First-principles data

According to HSE06 + spin-orbit coupling, electrons in SrCuSeF (P4/nmm) has a 900 K Seebeck coefficient when doped to 1e+18 carriers per cubic centimeter of -479 μV K⁻¹, a 900 K Seebeck coefficient when doped to 1e+19 carriers per cubic centimeter of -284 μV K⁻¹ and a 900 K Seebeck coefficient when doped to 1e+20 carriers per cubic centimeter of -117 μV K⁻¹.
At the r2SCAN + spin-orbit coupling level, free carriers (electrons) in BaCu2O2 (I41/amd) shows a 900 K Seebeck coefficient when doped to 1e+18 carriers per cubic centimeter of -524 μV K⁻¹, a 900 K Seebeck coefficient when doped to 1e+19 carriers per cubic centimeter of -328 μV K⁻¹ and a 900 K Seebeck coefficient when doped to 1e+20 carriers per cubic centimeter of -149 μV K⁻¹.
At the HSE06 + spin-orbit coupling level, free carriers (electrons) in Ag4SiO4 (P42/n) shows a 900 K Seebeck coefficient when doped to 1e+18 carriers per cubic centimeter of -607 μV K⁻¹, a 900 K Seebeck coefficient when doped to 1e+19 carriers per cubic centimeter of -409 μV K⁻¹, a 900 K Seebeck coefficient when doped to 1e+20 carriers per cubic centimeter of -218 μV K⁻¹ and a 900 K Seebeck coefficient when doped to 1e+21 carriers per cubic centimeter of -70 μV K⁻¹.
According to r2SCAN + spin-orbit coupling, free carriers (electrons) in BaSrSn (Pnma) (remark: The undoped crystal's own electrons and holes change the coefficient by 10 μV/K or more up to 10¹⁹ per cm³ at 600 K and up to 10²⁰ at 900 K, and the second set's often at heavier doping and lower temperature too. Those values hang on the gap, and on giving electrons and holes the same relaxation time. r2SCAN usually makes a gap too narrow. HSE06 gives these bands a gap of 0.33 eV) has a 900 K Seebeck coefficient when doped to 1e+18 carriers per cubic centimeter of -89 μV K⁻¹, a 900 K Seebeck coefficient when doped to 1e+19 carriers per cubic centimeter of -161 μV K⁻¹, a 900 K Seebeck coefficient when doped to 1e+20 carriers per cubic centimeter of -224 μV K⁻¹ and a 900 K Seebeck coefficient when doped to 1e+21 carriers per cubic centimeter of -102 μV K⁻¹.
At the r2SCAN + spin-orbit coupling level, free carriers (electrons) in Sc3O3(PO4) (R3m) shows a 900 K Seebeck coefficient when doped to 1e+18 carriers per cubic centimeter of -817 μV K⁻¹, a 900 K Seebeck coefficient when doped to 1e+19 carriers per cubic centimeter of -619 μV K⁻¹, a 900 K Seebeck coefficient when doped to 1e+20 carriers per cubic centimeter of -420 μV K⁻¹ and a 900 K Seebeck coefficient when doped to 1e+21 carriers per cubic centimeter of -218 μV K⁻¹.
At the r2SCAN + spin-orbit coupling level, free carriers (electrons) in Na2SeO4 (Fddd) shows a 900 K Seebeck coefficient when doped to 1e+18 carriers per cubic centimeter of -557 μV K⁻¹, a 900 K Seebeck coefficient when doped to 1e+19 carriers per cubic centimeter of -360 μV K⁻¹ and a 900 K Seebeck coefficient when doped to 1e+20 carriers per cubic centimeter of -175 μV K⁻¹.
At the r2SCAN + spin-orbit coupling level, holes in Rb2GeSi3O9 (P63/m) shows a 900 K Seebeck coefficient when doped to 1e+18 carriers per cubic centimeter of 802 μV K⁻¹, a 900 K Seebeck coefficient when doped to 1e+19 carriers per cubic centimeter of 604 μV K⁻¹, a 900 K Seebeck coefficient when doped to 1e+20 carriers per cubic centimeter of 406 μV K⁻¹ and a 900 K Seebeck coefficient when doped to 1e+21 carriers per cubic centimeter of 208 μV K⁻¹.
According to r2SCAN + spin-orbit coupling, holes in Ca2BiIrO8 (Cmmm) (remark: The undoped crystal's own electrons and holes change the coefficient by 10 μV/K or more up to 10¹⁹ per cm³ at 600 K and up to 10²⁰ at 900 K, and the second set's often at heavier doping and lower temperature too. Those values hang on the gap, and on giving electrons and holes the same relaxation time. r2SCAN usually makes a gap too narrow. HSE06 gives these bands a gap of 1.25 eV) has a 900 K Seebeck coefficient when doped to 1e+18 carriers per cubic centimeter of 206 μV K⁻¹, a 900 K Seebeck coefficient when doped to 1e+19 carriers per cubic centimeter of 213 μV K⁻¹, a 900 K Seebeck coefficient when doped to 1e+20 carriers per cubic centimeter of 258 μV K⁻¹ and a 900 K Seebeck coefficient when doped to 1e+21 carriers per cubic centimeter of 177 μV K⁻¹.